Calculated properties

Q: What does HSE06 give for AgAlCl4 (#82)?
A: The formation energy from the elements is -1.34 eV per atom.

Q: What does r2SCAN give for Te4O4SeS3 (#8) (remark: doubtful: it includes the strain energy of another functional's geometry)?
A: The formation energy from the elements is -0.48 eV per atom.

Task: estimate the r2SCAN result for a random substitutional alloy of Pb0.75Rh0.25O2 (#136).
Answer: formation energy from the elements -0.92 eV per atom

Task: estimate the SevenNet-l3i5 (machine-learned potential) result for ordered CsK0.5Rb0.5AuP (#6).
Answer: formation energy from the elements -0.48 eV per atom

Q: What does r2SCAN give for La3Ag2Al4 (#12)?
A: The formation energy from the elements is -0.44 eV per atom.

Task: estimate the r2SCAN result for SbGaO3 (#62).
Answer: formation energy from the elements -1.56 eV per atom

Task: estimate the r2SCAN result for Sr4ScO5 (#2).
Answer: formation energy from the elements -2.94 eV per atom

Q: What does r2SCAN give for Ag2InGa6 (#12)?
A: The formation energy from the elements is 0.08 eV per atom.

Task: estimate the PET-OMAD-S+D3(BJ) (machine-learned potential) result for YScS3 (#12).
Answer: formation energy from the elements -2.10 eV per atom

Q: What does r2SCAN give for Np4Ru7Ge6 (#229)?
A: The formation energy from the elements is -0.59 eV per atom.

Q: What does r2SCAN give for PbCdUO6 (Cmmm)?
A: The formation energy from the elements is -2.06 eV per atom.

Task: estimate the r2SCAN result for ScFe2Si2 (Pbcm).
Answer: formation energy from the elements -0.57 eV per atom

Task: estimate the r2SCAN result for TaPt3 (#59).
Answer: formation energy from the elements -0.77 eV per atom

Q: What does PBEsol give for BaSr2TeS2 (#9)?
A: The formation energy from the elements is -1.99 eV per atom.

Task: estimate the rev-vdW-DF2 result for SiAs2Se4 (#49).
Answer: formation energy from the elements -0.07 eV per atom

Task: estimate the PBEsol result for In6Al2N5As3 (#8).
Answer: formation energy from the elements -0.12 eV per atom